First-principles data

When Ca3AgAu2 (space group No. 123) is calculated with DFT-r2SCAN, the elastic constant C11 is 72.2 GPa, the elastic constant C12 is 39.4 GPa, the elastic constant C13 is 38.4 GPa, the elastic constant C33 is 70.7 GPa, the elastic constant C44 is 21.2 GPa and the elastic constant C66 is 21.9 GPa. We ran DFT-r2SCAN on Ag3O4 (space group No. 14) and found that its elastic constant C44 is 42.9 GPa, its elastic constant C55 is 24.6 GPa, its elastic constant C66 is 35.2 GPa, its elastic constant C15 is -5.5 GPa, its elastic constant C25 is -10.4 GPa and its elastic constant C35 is -17.4 GPa. When Mg2Ru7O18 (space group No. 2) is calculated with DFT-r2SCAN, the elastic constant C24 is -28.1 GPa, the elastic constant C25 is 10.4 GPa, the elastic constant C26 is -34.4 GPa, the elastic constant C34 is -6.7 GPa, the elastic constant C35 is -7.6 GPa and the elastic constant C36 is 4.9 GPa. We ran DFT-r2SCAN on Na5GaGe2 (space group No. 11) and found that its elastic constant C11 is 37.5 GPa, its elastic constant C12 is 6.5 GPa, its elastic constant C13 is 18.4 GPa, its elastic constant C22 is 50.0 GPa, its elastic constant C23 is 3.6 GPa and its elastic constant C33 is 53.3 GPa. When SrBiCr2O6 (space group No. 1) is calculated with r²SCAN+U, the elastic constant C45 is 2.1 GPa, the elastic constant C46 is -3.7 GPa and the elastic constant C56 is -1.4 GPa. When beta-PtI2 is calculated with r²SCAN+rVV10, the elastic constant C46 is 4.6 GPa. We ran DFT-r2SCAN on ScMnCoC2 (space group No. 119) and found that its elastic constant C11 is 380 GPa, its elastic constant C12 is 123 GPa, its elastic constant C13 is 82.7 GPa, its elastic constant C33 is 224 GPa, its elastic constant C44 is 54.4 GPa and its elastic constant C66 is 194 GPa. When SrRh4Bi12 (space group Im-3) is calculated with r²SCAN+rVV10, the elastic constant C11 is 153 GPa, the elastic constant C12 is 44.5 GPa and the elastic constant C44 is 27.6 GPa.